[r2SCAN] La5In3O (I4/mcm): volume of the conventional unit cell (Z = 4) = 1111 Å³
[r2SCAN+rVV10] Mn4P2Se (I-4m2): volume of the conventional unit cell (Z = 2) = 278.5 Å³
[r2SCAN] RuWO5 (Amm2): volume of the conventional unit cell = 180.8 Å³, number of atoms in the cell = 14, volume per atom = 12.92 Å³
[r2SCAN+U] In3Cr5O12 (R3): volume of the conventional unit cell (hexagonal axes) = 669.0 Å³, number of atoms in the cell = 60, volume per atom = 11.15 Å³
[PBE] V3TiO8 (Cmmm): volume of the conventional unit cell = 243.1 Å³, number of atoms in the cell = 24
[r2SCAN] Zn2Pt9Zr (P4/mmm): volume of the conventional unit cell (Z = 1) = 183.1 Å³
[r2SCAN] TcRe2Si2 (I4/mmm): volume of the conventional unit cell (10 atoms) = 131.7 Å³
[LDA] Bi3S3O2 (I4/mmm): volume of the conventional unit cell (32 atoms) = 645.9 Å³
[WC] sphalerite ZnTe: volume of the conventional unit cell (Z = 4) = 230.4 Å³, volume per atom = 28.80 Å³
[r2SCAN] Ga3Sr2Ge (Pmm2): volume of the conventional unit cell = 151.1 Å³, number of formula units Z = 1
[PBE] Zn3NiGd2 (Pmc21): volume of the conventional unit cell = 232.7 Å³, number of formula units Z = 2
[r2SCAN+rVV10] PtTiS2Se2 (P-3m1): volume of the conventional unit cell = 125.0 Å³, number of formula units Z = 1
[r2SCAN] RhW (P4/mmm): volume of the conventional unit cell = 29.24 Å³, number of formula units Z = 1, volume per atom = 14.62 Å³
[r2SCAN] HfLi2AsP (P3m1): volume of the conventional unit cell = 87.65 Å³, number of atoms in the cell = 5, volume per atom = 17.53 Å³
[r2SCAN+rVV10] GeSbI2 (P-3m1): volume of the conventional unit cell (8 atoms) = 284.1 Å³
[PBE+D3(BJ)] ordered In0.75Ga0.25Se (Pm): volume of the conventional unit cell = 223.0 Å³, number of atoms in the cell = 8